Simulation summary

When rhombohedral Sc2AlCo3 in R-3m, no. 166 is calculated with HSE (remark: doubtful: it relaxed to a cell whose proportions differ from the given one's by over 8%), the enthalpy of formation is -0.09 eV per atom. We ran r²SCAN on Cu6FeGeSe8 in F-43m (remark: metallic, and in good metals electrons carry most of the heat) and found that its K/μ is 3.96, its longitudinal acoustic velocity is 4.11 km s⁻¹, its speed of sound (transverse waves) is 1.78 km s⁻¹, its Debye velocity is 2.02 km s⁻¹, its Debye temperature is 218 K and its minimum lattice contribution to the thermal conductivity is 0.56 W/(m K). When Rb4SeS in P4/mmm is calculated with r2SCAN + spin-orbit coupling, the valence-band spin splitting Δv is 0.00 meV, the VB spin-splitting coefficient α is 0.00 eV Å, the spin-splitting energy ΔE (CB) is 0.00 meV and the conduction band spin splitting parameter αc is 0.00 eV Å. When Hf2Co3Ga in P63/mmc is calculated with r²SCAN, the absolute value of eQV_zz/h at the cobalt nucleus is 31.9 MHz, the highest nuclear quadrupole resonance frequency of cobalt is 6.35 MHz, the principal EFG component Vzz at the Ga site is -0.88 ×10²¹ V/m², the electric field gradient asymmetry η at the gallium nucleus is 0.00, the absolute value of eQV_zz/h at the gallium nucleus is 3.63 MHz and the highest nuclear quadrupole resonance frequency of gallium is 1.81 MHz. When monoclinic PbSe3 in P2_1/m, no. 11 is calculated with a photodiode's simulation (drift-diffusion, with HSE06's gap and carriers and r2SCAN+rVV10's spectrum), the photodiode f_3dB is 8.02 GHz, the bandwidth-efficiency product (BEP) is 8.02 GHz, the saturation photocurrent density is 631.8 A/cm² and the quantum efficiency at a wavelength of 980 nm is 100 %. When HfNbSn in I4/mmm is calculated with N12, the volume is 20.3 Å3/atom. We ran r²SCAN on Ca3Pt2Ge3 in Cmcm and found that its reflectivity (450 nm) is 44 %, its reflectivity (550 nm) is 43 %, its reflectivity (633 nm) is 42 % and its reflectivity (650 nm) is 41 %. When antifluorite Mg2C is calculated with GGA-PBEsol, the calculated band gap is 0.69 eV. When geikielite (MgTiO3) in R-3 is calculated with r2SCANh, the calculated smallest valence-to-conduction band separation at the same k-point is 5.04 eV, the density is 3.93 g/cm3 and the decomposition energy ΔEd (compound minus competing phases) is -19 meV per atom. When it is measured, the band gap is 3.7 eV (298 K) and the density is 3.85 g/cm³. When monoclinic Ni(NO3)2 in P2_1/c, no. 14 (temperature: 300) is calculated with Boltzmann equation in the hybrid HSE06 (remark: without scattering by spins), the directionally averaged HSE06 κL at room temperature is 2.18 W/(m K), the lowest principal lattice thermal conductivity (LTC) at room temperature from an HSE06 phonon BTE calculation is 1.33 W/(m K) and the max/min LTC anisotropy at room temperature (DFT-HSE06 + BTE) is 2.16. We ran r2SCAN with HSE06 band edges on the Li_Zn defect in rhombohedral ordered Mg0.5Zn0.5O in R-3m, no. 166 (in the growth environment that most promotes this defect) (remark: further charges may be stable) and found that its formation energy at the VBM for charge state +1 is 1.74 eV, its formation energy at the VBM for charge state 0 is 0.98 eV and its formation energy at the VBM for charge state -1 is 1.76 eV. When rhombohedral Ce2Co15Al2 in R-3m, no. 166 is calculated with r2SCAN + spin-orbit coupling, the orbital moment per Ce atom (M ∥ c) is -0.260 μB and the mL(Ce) with spins along the a direction is -0.250 μB. When the Zn_Ca defect in trigonal CaZn2As2 in P-3m1, no. 164 is calculated with r2SCAN with HSE06 band edges, the ε(0/-) − Ev is 0.88 eV and the Ec − ε(0/-) is 0.40 eV. When Cl on O's site in C16H6O8Pb2 in C2/m (site 8j at 0.2 0.19 0.79) is calculated with r2SCAN+rVV10 with HSE06 band edges, the N_unpaired (q = +1) is 0.00 and the N_unpaired (q = 0) is 1. We ran r2SCAN+rVV10 on La3Bi2Te in Immm and found that its shear modulus is 30.7 GPa, its Young modulus is 77.9 GPa, its negative ratio of transverse to axial strain is 0.27, its density is 7.51 g/cm3, its K is 55.7 GPa and its AU is 2.1. When VNb2CN2 in Amm2 is calculated with GGA-PBEsol, the softest optical mode frequency at q = 0 (negative if unstable) is 226.1 cm⁻¹, the electron-phonon coupling constant λ is 0.282 and the electronic mean free path ℓ at room temperature is 5.946 nm. We ran DFT-LDA on a tetragonal RuRh4(0 0 1) slab in I4/m, no. 87 (3.8 Å thin film) and found that its average DOS within approximately ±0.2 eV of the Fermi level is 2.126 states/eV per atom. We ran r²SCAN on amorphous Zr0.6Hf0.4O2 on Si (remark: a learned potential made the glass; this method failed its lab check) and found that its mass density of the insulator is 6.857 g/cm3 and its ε_inf (insulator) is 4.459. When monoclinic MnPdTiSe4 in Cm, no. 8 (300 K) is calculated with r²SCAN, the force from third-order IFCs as % of that from second-order IFCs at classical thermal displacements is 22, the 4ph percentage of the scattering rate of heat-carrying modes is 9 and the wave-like tunneling share of κL in percent is 18. We ran r2SCAN+U on SnVSbO6 in P-31c and found that its enthalpy of formation is -1.97 eV per atom. We ran HSE on monoclinic SnB2S4 in P2_1/c, no. 14 and found that its calculated band gap is 2.44 eV. When triclinic La2Mo2O9 in P1, no. 1 is calculated with HSE, the calculated smallest valence-to-conduction band separation at the same k-point is 4.52 eV and the calculated band gap with SOC is 4.46 eV. We ran r2SCAN+rVV10, from the Fermi surface on trigonal PbGeAsO6 in P312, no. 149 and found that its direction-averaged plasma frequency is 2.93 eV. We ran r2SCAN with HSE06 band edges on Mg on Cu's site in Cu2ZnSiTe3S in Cm and found that its ε(+/0) − Ev is 1.08 eV and its Ec − ε(+/0) is 0.02 eV. When electrons in the conduction band of triclinic Nb2MoO8 in P1, no. 1 is calculated with r2SCAN + spin-orbit coupling, the thermoelectric power at 600 K and a carrier density of 1e+18 cm⁻³ is -640 μV K⁻¹, the thermoelectric power at 600 K and a carrier density of 1e+19 cm⁻³ is -443 μV K⁻¹, the thermoelectric power at 600 K and a carrier density of 1e+20 cm⁻³ is -253 μV K⁻¹ and the thermoelectric power at 600 K and a carrier density of 1e+21 cm⁻³ is -122 μV K⁻¹. When tetragonal LiYS2 in I4_1/amd, no. 141 is calculated with HSE, the cell parameter a is 5.409 angstrom, the lattice parameter c is 11.16 angstrom, the density is 3.256 g/cm3 and the ⟨dNN⟩ is 2.705 angstrom. We ran r²SCAN on tetragonal Ag2GaBO4 in I-4, no. 82 and found that its magnetic moment is 0.00 Bohr magnetons per atom. When orthorhombic Sc2Ir3Si4 in Cmce, no. 64 is calculated with r²SCAN, the magnetic moment is 0.00 Bohr magnetons per atom. When monoclinic CsKCuBr4 in P2_1/m, no. 11 is calculated with r2SCAN+U+rVV10, the largest local spin moment inside an integration sphere is 0.49 μB. When rhombohedral SrCrSn(PO4)3 in R-3, no. 148 is calculated with r2SCAN+U, the stiffness coefficient c15 is 2.1 GPa. When orthorhombic ordered Sn0.5Si0.5O2 in Pmmm, no. 47 is calculated with GGA-PBEsol, the enthalpy of formation is -2.06 eV per atom. We ran r²SCAN on monoclinic RbCuH2F8 in C2/m, no. 12 and found that its b-axis hole mass mh,b is 2.9 m_e and its effective hole mass along a direction tilted 4° from the c axis is 20 m_e.